Q: What does r²SCAN+rVV10 with HSE06 band edges give for a film of CuAlS$_{2}$(110) (I$\bar{4}$2d) on CuGaS$_{2}$(110) (I$\bar{4}$2d)?
A: The E$_{v}$(film) - E$_{v}$(substrate) is -0.30 eV.

Q: What does r²SCAN+rVV10 with HSE06 band edges give for a film of Ga$_{2}$O$_{3}$(0001) (R$\bar{3}$c) on ZnTe(111)B (F$\bar{4}$3m)?
A: The E$_{v}$(film) - E$_{v}$(substrate) is -2.25 eV and the E$_{c}$(film) - E$_{c}$(substrate) is 0.355 eV.

Q: What does r²SCAN+rVV10 with HSE06 band edges give for a film of Cu$_{2}$CdGeSe$_{4}$(001) (I$\bar{4}$2m) on Ga$_{2}$AsP(100) (P$\bar{4}$m2) [zincblende (110)]?
A: The E$_{v}$(film) - E$_{v}$(substrate) is 0.43 eV and the E$_{c}$(film) - E$_{c}$(substrate) is -0.50 eV.

Q: What does r²SCAN+rVV10 give for a film of CdZnTe$_{2}$(112) (P$\bar{4}$m2) [zincblende (110)] on CdSe(110) (F$\bar{4}$3m), lattice match 2 (remark: not checked against measurements)?
A: The E$_{v}$(film) - E$_{v}$(substrate) is 0.85 eV and the E$_{c}$(film) - E$_{c}$(substrate) is 1.05 eV.

Q: What does r²SCAN+rVV10 with HSE06 band edges give for Pca21 HfO2(100) on P2/c InNbO4(010)?
A: The E$_{v}$(film) - E$_{v}$(substrate) is 0.05 eV and the E$_{c}$(film) - E$_{c}$(substrate) is 1.22 eV.

Q: What does r²SCAN+rVV10 with HSE06 band edges give for a film of CdTe(111)B (F$\bar{4}$3m) on Sr$_{2}$Ge(010) (Pnma)?
A: The E$_{v}$(film) - E$_{v}$(substrate) is -0.36 eV and the E$_{c}$(film) - E$_{c}$(substrate) is 0.15 eV.

Task: estimate the r²SCAN+rVV10 with HSE06 band edges result for a film of Sb$_{2}$S$_{3}$(101) (Pnma) on In$_{2}$S$_{3}$(001) (I4$_{1}$/amd).
Answer: E$_{v}$(film) - E$_{v}$(substrate) 0.43 eV and E$_{c}$(film) - E$_{c}$(substrate) 0.28 eV

Q: What does r²SCAN+rVV10 with HSE06 band edges give for Pnnm FeP2(010) on I-42d CuAlSe2(103)?
A: The E$_{v}$(film) - E$_{v}$(substrate) is -0.262 eV and the E$_{c}$(film) - E$_{c}$(substrate) is -0.958 eV.